{"formula": "Er3ZrN4", "sg": "Cmmm", "xc": "r2SCAN", "remark": "4f levels left out", "calculated E_g [eV]": 0.0}
{"formula": "CePb2Cl8", "sg": "#12", "xc": "r2SCAN+rVV10 shifted to the HSE06 gap", "calculated blueshift of the absorption onset from the bandgap [eV]": 0.15, "direct-transition absorption onset at α = 10 × 10⁴ cm⁻¹ [eV]": 2.90, "α_dir(589 nm) [per μm]": 0.00, "ideal solar cell efficiency for a 0.5 μm thick absorber with direct absorption only [%]": 10.3}
{"formula": "ZnAu6Mg2", "sg": "#136", "xc": "r2SCAN", "shortest Au–Zn distance [Å]": 2.66, "shortest Mg–Au distance [Å]": 2.77}
{"formula": "Ir3B2", "sg": "Imma", "case": "(011) surface, ending in B (out of IrB) over Ir", "xc": "r2SCAN", "work function Φ [eV]": 5.2}
{"formula": "Ir3NiY2Si4", "sg": "#115", "xc": "r2SCAN", "number of electrons in occupied 3p states per Si atom": 2.8, "occupied Si 3p band centre relative to E_F [eV]": -4.16}
{"formula": "RhYLaGe", "sg": "#38", "xc": "r2SCAN", "electric field gradient V_zz at Rh [×10²¹ V/m²]": 17.6, "η of the EFG at Rh": 0.85, "electric field gradient V_zz at Ge [×10²¹ V/m²]": -3.89, "η of the EFG at Ge": 0.67, "magnitude of C_Q(Ge) [MHz]": 18.4, "highest ν_NQR(Ge) [MHz]": 2.96}
{"formula": "PdRhNb6", "sg": "#139", "xc": "r2SCAN", "number of electrons in occupied 4d states per Nb atom": 4.2, "occupied Nb 4d band centre relative to E_F [eV]": -2.19, "number of electrons in occupied 4d states per Rh atom": 8.2, "occupied Rh 4d band centre relative to E_F [eV]": -3.13, "number of electrons in occupied 4d states per Pd atom": 9.1, "occupied Pd 4d band centre relative to E_F [eV]": -4.01}
{"formula": "marcasite-type RuP2", "sg": "Pnnm", "case": "at 300 K", "xc": "r2SCAN", "lattice thermal conductivity κ_L in the a direction [W/m·K]": 40, "phonon thermal conductivity along b [W/m·K]": 40, "lattice thermal conductivity along [001] [W/m·K]": 41}